{"compound": "tetragonal NiRhIrPt", "space_group": "P4mm", "method": "r2SCAN", "states at the Fermi level per eV per atom of its element (Ni 3d)": 0.84, "states at the Fermi level per eV per atom of its element (Rh 4d)": 1.01, "states at the Fermi level per eV per atom of its element (Ir 5d)": 1.00, "states at the Fermi level per eV per atom of its element (Pt 5d)": 0.58}
{"compound": "Ra3Re2O9", "space_group": "R-3m", "method": "r2SCAN", "states at the Fermi level per eV per atom of its element (Ra 6d)": 0.038, "states at the Fermi level per eV per atom of its element (Re 5d)": 0.86, "states at the Fermi level per eV per atom of its element (O 2p)": 0.13}
{"compound": "orthorhombic LaPt₂Ga", "space_group": "Pnma", "method": "r2SCAN", "states at the Fermi level per eV per atom of its element (La 5d)": 0.38, "states at the Fermi level per eV per atom of its element (La 4f)": 0.062, "states at the Fermi level per eV per atom of its element (Pt 5d)": 0.17, "states at the Fermi level per eV per atom of its element (Ga 4s)": 0.055, "states at the Fermi level per eV per atom of its element (Ga 4p)": 0.46}
{"compound": "Lu3Os4Si13", "space_group": "Pm-3n", "method": "r2SCAN", "states at the Fermi level per eV per atom of its element (Lu 5d)": 0.27, "states at the Fermi level per eV per atom of its element (Lu 4f)": 0.003, "states at the Fermi level per eV per atom of its element (Os 5d)": 0.28, "states at the Fermi level per eV per atom of its element (Si 3p)": 0.19}
{"compound": "monoclinic Ti₂PdAu₆", "space_group": "C2/m", "method": "r2SCAN", "states at the Fermi level per eV per atom of its element (Ti 3d)": 1.44, "states at the Fermi level per eV per atom of its element (Pd 4d)": 0.31, "states at the Fermi level per eV per atom of its element (Au 5d)": 0.11}
{"compound": "tetragonal LaAu₂GaAl", "space_group": "P4/nmm", "method": "r2SCAN", "states at the Fermi level per eV per atom of its element (La 5d)": 0.98, "states at the Fermi level per eV per atom of its element (La 4f)": 0.10, "states at the Fermi level per eV per atom of its element (Au 5d)": 0.12, "states at the Fermi level per eV per atom of its element (Ga 4s)": 0.061, "states at the Fermi level per eV per atom of its element (Ga 4p)": 0.63, "states at the Fermi level per eV per atom of its element (Al 3p)": 0.38}
{"compound": "monoclinic NiIr₂", "space_group": "C2/m", "method": "r2SCAN", "states at the Fermi level per eV per atom of its element (Ni 3d)": 1.38, "states at the Fermi level per eV per atom of its element (Ir 5d)": 1.07}
{"compound": "Hf3RuAl3Si2", "space_group": "P-62m", "method": "r2SCAN", "states at the Fermi level per eV per atom of its element (Hf 5d)": 1.05, "states at the Fermi level per eV per atom of its element (Ru 4d)": 0.61, "states at the Fermi level per eV per atom of its element (Al 3p)": 0.18, "states at the Fermi level per eV per atom of its element (Si 3p)": 0.11}
{"compound": "tetragonal Ni₆IrPd", "space_group": "P4/mmm", "method": "r2SCAN", "states at the Fermi level per eV per atom of its element (Ni 3d)": 1.15, "states at the Fermi level per eV per atom of its element (Ir 5d)": 0.83, "states at the Fermi level per eV per atom of its element (Pd 4d)": 0.55}
{"compound": "monoclinic LaPdSn₂", "space_group": "P2₁/m", "method": "r2SCAN", "states at the Fermi level per eV per atom of its element (La 5d)": 0.53, "states at the Fermi level per eV per atom of its element (La 4f)": 0.099, "states at the Fermi level per eV per atom of its element (Pd 4d)": 0.21, "states at the Fermi level per eV per atom of its element (Sn 5s)": 0.041, "states at the Fermi level per eV per atom of its element (Sn 5p)": 0.29}
{"compound": "Pd6AuH3", "space_group": "P1", "method": "r2SCAN", "states at the Fermi level per eV per atom of its element (Pd 4d)": 0.33, "states at the Fermi level per eV per atom of its element (Au 5d)": 0.12, "states at the Fermi level per eV per atom of its element (H 1s)": 0.049}
{"compound": "monoclinic YAgZn", "space_group": "C2/m", "method": "r2SCAN", "states at the Fermi level per eV per atom of its element (Y 4d)": 1.11, "states at the Fermi level per eV per atom of its element (Ag 4d)": 0.048, "states at the Fermi level per eV per atom of its element (Zn 3d)": 0.008}
{"compound": "Ta3Mn4Al", "space_group": "P4/mmm", "method": "r2SCAN", "states at the Fermi level per eV per atom of its element (Ta 5d)": 0.28, "states at the Fermi level per eV per atom of its element (Mn 3d)": 0.31, "states at the Fermi level per eV per atom of its element (Al 3p)": 0.17}
{"compound": "rhombohedral La₃Ni₇Pd₂", "space_group": "R3̄m", "method": "r2SCAN", "states at the Fermi level per eV per atom of its element (La 5d)": 0.41, "states at the Fermi level per eV per atom of its element (La 4f)": 0.038, "states at the Fermi level per eV per atom of its element (Ni 3d)": 0.79, "states at the Fermi level per eV per atom of its element (Pd 4d)": 0.19}
{"compound": "hexagonal Co₆AuP₄", "space_group": "P6̄m2", "method": "r2SCAN", "states at the Fermi level per eV per atom of its element (Co 3d)": 0.39, "states at the Fermi level per eV per atom of its element (Au 5d)": 0.032, "states at the Fermi level per eV per atom of its element (P 3p)": 0.089}
{"compound": "tetragonal LaNiRhAl₂", "space_group": "P4/nmm", "method": "r2SCAN", "states at the Fermi level per eV per atom of its element (La 5d)": 0.81, "states at the Fermi level per eV per atom of its element (La 4f)": 0.068, "states at the Fermi level per eV per atom of its element (Ni 3d)": 0.46, "states at the Fermi level per eV per atom of its element (Rh 4d)": 0.22, "states at the Fermi level per eV per atom of its element (Al 3p)": 0.45}